[r2SCAN meta-GGA] In₂ZnCu₂S₅ [Cm], 300 K: phonon frequency below which 50% of the heat is carried = 35 cm^-1, phonon frequency below which 90% of the heat is carried = 67 cm^-1
[r2SCAN meta-GGA] MnLaOSe₂ [C2/m], 300 K: phonon frequency below which 50% of the heat is carried = 61 cm^-1, phonon frequency below which 90% of the heat is carried = 130 cm^-1
[r2SCAN meta-GGA] Sr2ZnWO6 [P21/c], at 600 K: phonon frequency below which 50% of the heat is carried = 68 cm^-1, phonon frequency below which 90% of the heat is carried = 404 cm^-1
[r2SCAN+U] Ruddlesden-Popper MnSr₂O₄, 300 K: phonon frequency below which 50% of the heat is carried = 84 cm^-1, phonon frequency below which 90% of the heat is carried = 296 cm^-1
[r2SCAN meta-GGA] CuCoAlSe4 [P4122], at 600 K: phonon frequency below which 50% of the heat is carried = 44 cm^-1, phonon frequency below which 90% of the heat is carried = 84 cm^-1
[r2SCAN meta-GGA] CaPtF6 [R-3], at 300 K: phonon frequency below which 50% of the heat is carried = 42 cm^-1, phonon frequency below which 90% of the heat is carried = 245 cm^-1
[r2SCAN+U] Fe₂MgCu₃O₈ [R3̄m], 300 K: phonon frequency below which 50% of the heat is carried = 81 cm^-1, phonon frequency below which 90% of the heat is carried = 211 cm^-1
[r2SCAN+U] InMnCa₂O₅ [P2₁], 300 K: phonon frequency below which 50% of the heat is carried = 75 cm^-1, phonon frequency below which 90% of the heat is carried = 286 cm^-1
[r2SCAN+rVV10] MnPS₃ [P3̄1m], 600 K: phonon frequency below which 50% of the heat is carried = 42 cm^-1, phonon frequency below which 90% of the heat is carried = 96 cm^-1
[r2SCAN+rVV10] MoWTeSe₃ [P6̄m2], 600 K: phonon frequency below which 50% of the heat is carried = 67 cm^-1, phonon frequency below which 90% of the heat is carried = 111 cm^-1
[r2SCAN+U] VO [Pmmn], 600 K: phonon frequency below which 50% of the heat is carried = 136 cm^-1, phonon frequency below which 90% of the heat is carried = 244 cm^-1
[r2SCAN meta-GGA] Ag2Mg3F8 [C2/m], at 300 K: phonon frequency below which 50% of the heat is carried = 48 cm^-1, phonon frequency below which 90% of the heat is carried = 290 cm^-1
[r2SCAN meta-GGA] LiGaGe-type ZnLiSb, 300 K: phonon frequency below which 50% of the heat is carried = 47 cm^-1, phonon frequency below which 90% of the heat is carried = 102 cm^-1
[r2SCAN+rVV10] In₃CuP₂Te₂ [P4̄m2], 600 K: phonon frequency below which 50% of the heat is carried = 36 cm^-1, phonon frequency below which 90% of the heat is carried = 82 cm^-1
[r2SCAN meta-GGA] Zn₂TeO₅ [C2/c], 600 K: phonon frequency below which 50% of the heat is carried = 66 cm^-1, phonon frequency below which 90% of the heat is carried = 385 cm^-1
[r2SCAN meta-GGA] CdMg₅O₆ [C2/m], 600 K: phonon frequency below which 50% of the heat is carried = 87 cm^-1, phonon frequency below which 90% of the heat is carried = 330 cm^-1
[r2SCAN+U] ZnCoP2O7 [P21/c], at 300 K: phonon frequency below which 50% of the heat is carried = 59 cm^-1, phonon frequency below which 90% of the heat is carried = 169 cm^-1
[r2SCAN meta-GGA] RhPtF₆ [P1̄], 600 K: phonon frequency below which 50% of the heat is carried = 66 cm^-1, phonon frequency below which 90% of the heat is carried = 164 cm^-1
[r2SCAN+rVV10] sulvanite-type TaCu₃Te₄, 300 K: phonon frequency below which 50% of the heat is carried = 34 cm^-1, phonon frequency below which 90% of the heat is carried = 60 cm^-1
[r2SCAN+rVV10] BiLaSe₃ [P2₁/m], 600 K: phonon frequency below which 50% of the heat is carried = 31 cm^-1, phonon frequency below which 90% of the heat is carried = 115 cm^-1
[r2SCAN+U] CaNi2O4 [P2/c], at 600 K: phonon frequency below which 50% of the heat is carried = 83 cm^-1, phonon frequency below which 90% of the heat is carried = 243 cm^-1
[r2SCAN meta-GGA] Sr2PdIrO6 [C2/m], at 600 K: phonon frequency below which 50% of the heat is carried = 52 cm^-1, phonon frequency below which 90% of the heat is carried = 153 cm^-1
[r2SCAN+rVV10] ordered Cs₀.₅Li₀.₅Cl [C2/c], 300 K: phonon frequency below which 50% of the heat is carried = 27 cm^-1, phonon frequency below which 90% of the heat is carried = 139 cm^-1
[r2SCAN+U] CrSmTeO₆ [P3̄1c], 600 K: phonon frequency below which 50% of the heat is carried = 73 cm^-1, phonon frequency below which 90% of the heat is carried = 317 cm^-1